[r²SCAN+rVV10] TlCuHgS2 (P2/c): average electron effective mass = 0.25 m0
[MN15-L] GaAlPSb (R3m, #160): average electron effective mass = 0.35 m0
[r²SCAN+U] PrCoIrO6 (P312, #149): average electron effective mass = 11.00 m0
[r²SCAN+rVV10] Fr4HBr3 (Cmmm, #65): average electron effective mass = 0.86 m0
[r²SCAN+rVV10] BiInSn2S5 (Cmc21, #36): average electron effective mass = 0.43 m0
[r²SCAN+U] Bi2NiO6 (P42/mnm, #136): average electron effective mass = 0.45 m0
[r2SCAN] CaAgScS3 (Cmcm, #63): average electron effective mass = 1.00 m0
[PBEsol] Ba2SrSb2 (P-3m1, #164) (remark: doubtful: the gap is so narrow that the bands may be inverted): average electron effective mass = 0.33 m0
[WC] zinc-blende MgSe (F-43m), +3.38% shear strain between [001] and [110]: average electron effective mass = 0.18 m0
[r²SCAN+rVV10] AgZnBr3 (C2/m, #12): average electron effective mass = 0.30 m0
[r2SCAN] LiNdP4O12 (C2/c): average electron effective mass = 0.58 m0
[LDA] KRb3Li4Te4 (I4mm, #107), ε_biax = -1% in the (001) plane: average electron effective mass = 0.23 m0
[r²SCAN+rVV10] SiH2 (P21/m, #11): average electron effective mass = 1.30 m0
[r²SCAN+rVV10] PbMgGe2Cl8 (P-1, #2): average electron effective mass = 1.00 m0
[r2SCAN] Cd2Mg6S5Te3 (P3m1), +0.5% biaxial strain in the (0001) plane: average electron effective mass = 0.29 m0
[r²SCAN+D3(BJ)] C10H6B2F4N4 (C2/m, #12), external pressure of 4 GPa: average electron effective mass = 3.53 m0
[r²SCAN+rVV10] Sr2SnSe4 (P21/m, #11): average electron effective mass = 0.43 m0
[r2SCAN] Na3Cu3P2S8 (P1, #1): average electron effective mass = 0.36 m0
[r²SCAN+U] Pb2NiPdO6 (R3, #146): average electron effective mass = 2.40 m0
[PBEsol+D3] SrAsH (R3m), +1.5% biaxial strain in the (0001) plane, other dimensions held: average electron effective mass = 0.36 m0
[r2SCAN] AgBiZnF6 (P-31c): average electron effective mass = 1.10 m0
[HSE06+D3] C4H8N2O2Se (P-1, #2), uniaxial strain ε = +1.5% along [010] (remark: doubtful: the differences between the cells may be largely numerical noise or rounding): average electron effective mass = 3.20 m0
[r2SCAN] Al2(SeO4)3 (R-3, #148): average electron effective mass = 0.63 m0
[r²SCAN+rVV10] CsErNb6Br18 (P-31c, #163): average electron effective mass = 7.50 m0